Computed values

* Pd4PtGe (space group P-6m2): MACE-MPA-0 (machine-learned potential) volume of the unit cell 93.49 Å³, number of atoms in the cell 6
* barium monogermanide (space group Cmcm): PBE volume of the unit cell 268.2 Å³, number of atoms in the cell 8
* HfTaMo₄ (space group Cmmm): r2SCAN volume of the unit cell 201.0 Å³, number of formula units Z 2, volume per atom 16.75 Å³
* Nb₂VS₄ (space group C2/m): r2SCAN volume of the unit cell 243.2 Å³, number of formula units Z 2
* Sr2Sn4Te5S (space group C2/m): LDA volume of the unit cell (24 atoms) 746.2 Å³
* GeSiO₄ (space group C222₁): SevenNet-l3i5 (machine-learned potential) volume of the unit cell 369.4 Å³, number of atoms in the cell 24
* Pd₃Li (space group Pm3̄m): PBE volume of the unit cell (Z = 1) 58.38 Å³
* titanium phosphide (space group P6₃/mmc): r2SCAN volume of the unit cell 123.8 Å³, number of formula units Z 4
* B2 RuTa (space group Pm-3m): PET-OMAD-S (machine-learned potential) volume of the unit cell (Z = 1) 30.93 Å³, volume per atom 15.46 Å³
* K₂Os₂O₉ (space group R3̄): r2SCAN volume of the unit cell (hexagonal axes) 662.2 Å³, number of atoms in the cell 39
* Rb₂LiAlCl₆ (space group Fm3̄m): r²SCAN+rVV10 volume of the unit cell (40 atoms) 935.2 Å³
* WAg₂Ni₂ (space group C2/m): r2SCAN volume of the unit cell (10 atoms) 141.9 Å³
* Mg₂Zn₂TeSe₃ (space group Cm): PBEsol volume of the unit cell 411.5 Å³, number of formula units Z 2
* SrMg2InGe (space group I4mm): r2SCAN volume of the unit cell (Z = 2) 254.9 Å³
* BaIn₄Te₇ (space group Pmn2₁): r²SCAN+rVV10 volume of the unit cell (Z = 2) 891.8 Å³
* barium metaniobate (space group P6₃/mcm): r2SCAN volume of the unit cell 280.8 Å³, number of atoms in the cell 18, volume per atom 15.60 Å³